We ran r2SCAN+rVV10 on Dy(OH)2Cl [P21/m] and found that its isochoric heat capacity (50 K) is 18.6 J/(mol K), its isochoric heat capacity (100 K) is 44.4 J/(mol K), its isochoric heat capacity (200 K) is 79.8 J/(mol K), its isochoric heat capacity (298 K) is 99.6 J/(mol K), its isochoric heat capacity (600 K) is 122.4 J/(mol K) and its isochoric heat capacity (1000 K) is 130.8 J/(mol K). When La3OsO7 (lanthanum osmium oxide) [Cmcm] is calculated with r2SCAN meta-GGA, the isochoric heat capacity (50 K) is 48 J/(mol K), the isochoric heat capacity (100 K) is 108 J/(mol K), the isochoric heat capacity (200 K) is 188 J/(mol K), the isochoric heat capacity (298 K) is 226 J/(mol K), the isochoric heat capacity (600 K) is 260 J/(mol K) and the isochoric heat capacity (1000 K) is 268 J/(mol K). We ran r2SCAN+rVV10 on Al2Se3TeZn [P1] and found that its isochoric heat capacity (50 K) is 55.3 J/(mol K), its isochoric heat capacity (100 K) is 103.6 J/(mol K), its isochoric heat capacity (200 K) is 146.3 J/(mol K), its isochoric heat capacity (298 K) is 160.3 J/(mol K), its isochoric heat capacity (600 K) is 170.8 J/(mol K) and its isochoric heat capacity (1000 K) is 172.9 J/(mol K). We ran r2SCAN meta-GGA on Ba3InRhO6 (barium indium rhodium oxide) [R-3c] and found that its isochoric heat capacity (50 K) is 53 J/(mol K), its isochoric heat capacity (100 K) is 119 J/(mol K), its isochoric heat capacity (200 K) is 197 J/(mol K), its isochoric heat capacity (298 K) is 232 J/(mol K), its isochoric heat capacity (600 K) is 262 J/(mol K) and its isochoric heat capacity (1000 K) is 270 J/(mol K). We ran r2SCAN meta-GGA on intermetallic CaMnSn [P4/nmm] and found that its isochoric heat capacity (50 K) is 25.8 J/(mol K), its isochoric heat capacity (100 K) is 53.4 J/(mol K), its isochoric heat capacity (200 K) is 68.4 J/(mol K), its isochoric heat capacity (298 K) is 71.7 J/(mol K), its isochoric heat capacity (600 K) is 74.1 J/(mol K) and its isochoric heat capacity (1000 K) is 74.7 J/(mol K). When γ-AlNaO2 is calculated with r2SCAN meta-GGA, the isochoric heat capacity (50 K) is 9.6 J/(mol K), the isochoric heat capacity (100 K) is 28.8 J/(mol K), the isochoric heat capacity (200 K) is 56.0 J/(mol K), the isochoric heat capacity (298 K) is 71.6 J/(mol K), the isochoric heat capacity (600 K) is 90.4 J/(mol K) and the isochoric heat capacity (1000 K) is 96.0 J/(mol K). In the lab, AlNaO2 (Pna21) shows a heat capacity of 73.3 J/(mol K) (298 K). When Cs2ThCl6 (cesium thorium chloride) [P-3m1] is calculated with r2SCAN+rVV10, the isochoric heat capacity (50 K) is 121.5 J/(mol K), the isochoric heat capacity (100 K) is 173.7 J/(mol K), the isochoric heat capacity (200 K) is 207.0 J/(mol K), the isochoric heat capacity (298 K) is 216.0 J/(mol K), the isochoric heat capacity (600 K) is 222.3 J/(mol K) and the isochoric heat capacity (1000 K) is 224.1 J/(mol K). When BO8P2RbZn [P-1] is calculated with r2SCAN meta-GGA, the isochoric heat capacity (50 K) is 47 J/(mol K), the isochoric heat capacity (100 K) is 91 J/(mol K), the isochoric heat capacity (200 K) is 156 J/(mol K), the isochoric heat capacity (298 K) is 202 J/(mol K), the isochoric heat capacity (600 K) is 274 J/(mol K) and the isochoric heat capacity (1000 K) is 303 J/(mol K). We ran r2SCAN meta-GGA on Ag2GeS4Sr [I222] and found that its isochoric heat capacity (50 K) is 76.8 J/(mol K), its isochoric heat capacity (100 K) is 127.2 J/(mol K), its isochoric heat capacity (200 K) is 170.4 J/(mol K), its isochoric heat capacity (298 K) is 184.8 J/(mol K), its isochoric heat capacity (600 K) is 195.2 J/(mol K) and its isochoric heat capacity (1000 K) is 198.4 J/(mol K). We ran r2SCAN meta-GGA on B4Ga3LaO12 [R32] and found that its isochoric heat capacity (50 K) is 36 J/(mol K), its isochoric heat capacity (100 K) is 116 J/(mol K), its isochoric heat capacity (200 K) is 238 J/(mol K), its isochoric heat capacity (298 K) is 312 J/(mol K), its isochoric heat capacity (600 K) is 422 J/(mol K) and its isochoric heat capacity (1000 K) is 466 J/(mol K). When BrClEu2F2 [P4mm] is calculated with r2SCAN meta-GGA, the isochoric heat capacity (50 K) is 51.6 J/(mol K), the isochoric heat capacity (100 K) is 99.0 J/(mol K), the isochoric heat capacity (200 K) is 132.0 J/(mol K), the isochoric heat capacity (298 K) is 141.0 J/(mol K), the isochoric heat capacity (600 K) is 147.6 J/(mol K) and the isochoric heat capacity (1000 K) is 148.8 J/(mol K). We ran r2SCAN meta-GGA on Al6C3N2 [R-3m] and found that its isochoric heat capacity (50 K) is 6 J/(mol K), its isochoric heat capacity (100 K) is 42 J/(mol K), its isochoric heat capacity (200 K) is 123 J/(mol K), its isochoric heat capacity (298 K) is 177 J/(mol K), its isochoric heat capacity (600 K) is 242 J/(mol K) and its isochoric heat capacity (1000 K) is 262 J/(mol K). We ran r2SCAN+rVV10 on Cu2SO4 [Fddd] and found that its isochoric heat capacity (50 K) is 37.8 J/(mol K), its isochoric heat capacity (100 K) is 67.9 J/(mol K), its isochoric heat capacity (200 K) is 100.8 J/(mol K), its isochoric heat capacity (298 K) is 121.8 J/(mol K), its isochoric heat capacity (600 K) is 153.3 J/(mol K) and its isochoric heat capacity (1000 K) is 165.9 J/(mol K). When TiMnCoGe [F-43m] is calculated with r2SCAN meta-GGA, the isochoric heat capacity (50 K) is 8.8 J/(mol K), the isochoric heat capacity (100 K) is 41.6 J/(mol K), the isochoric heat capacity (200 K) is 77.6 J/(mol K), the isochoric heat capacity (298 K) is 88.8 J/(mol K), the isochoric heat capacity (600 K) is 96.8 J/(mol K) and the isochoric heat capacity (1000 K) is 98.8 J/(mol K). When BiMg2FeO6 (bismuth magnesium iron oxide) [R3] is calculated with r2SCAN+U, the isochoric heat capacity (50 K) is 18 J/(mol K), the isochoric heat capacity (100 K) is 63 J/(mol K), the isochoric heat capacity (200 K) is 147 J/(mol K), the isochoric heat capacity (298 K) is 191 J/(mol K), the isochoric heat capacity (600 K) is 232 J/(mol K) and the isochoric heat capacity (1000 K) is 243 J/(mol K). We ran r2SCAN meta-GGA on K2PtH4 [P42/mnm] and found that its isochoric heat capacity (50 K) is 42.7 J/(mol K), its isochoric heat capacity (100 K) is 65.8 J/(mol K), its isochoric heat capacity (200 K) is 86.8 J/(mol K), its isochoric heat capacity (298 K) is 102.9 J/(mol K), its isochoric heat capacity (600 K) is 134.4 J/(mol K) and its isochoric heat capacity (1000 K) is 154.0 J/(mol K).